Simulation summary

Task: estimate the rMS-RPBEl result for LuScTe₂ [P3̄m1, no. 164] (remark: doubtful: the cell isn't fully relaxed).
Answer: volume of the unit cell (Z = 4) 421.6 Å³

Task: estimate the DFT (PBEsol) result for CuPb₂Zr [P4/nmm, no. 129].
Answer: cell volume 169.2 Å³ and number of formula units Z 2

Task: estimate the MACE-MPA-0 (machine-learned potential) result for Al₃Ni [Pm3̄m, no. 221].
Answer: conventional cell volume 55.14 Å³ and number of formula units Z 1

Q: What does DFT-LDA give for In₄NSb₃ [P4̄3m, no. 215]?
A: The unit cell volume (Z = 1) is 223.8 Å³ and the volume per atom is 27.98 Å³.

Task: estimate the MACE-MPA-0 (machine-learned potential) result for perovskite BiKO₃.
Answer: volume of the unit cell 79.93 Å³ and number of atoms in the cell 5

Task: estimate the DFT (r2SCAN) result for K₂O₇S₂ [P1, no. 1].
Answer: conventional cell volume 178.2 Å³ and number of atoms in the cell 11

Q: What does rev-vdW-DF2 give for Ca₂N [R3̄m, no. 166]?
A: The cell volume V (hexagonal axes) is 209.8 Å³, the number of atoms in the cell is 9 and the volume per atom is 23.31 Å³.

Task: estimate the DFT (PBEsol) result for Br₆RbScZn [P312, no. 149].
Answer: cell volume 303.7 Å³ and number of formula units Z 1